Fe4RhPt in F-43m was studied in DFT (r2SCAN), where its interband ε2 (3 eV) equals 21 and its interband ε2 (5 eV) equals 7.0.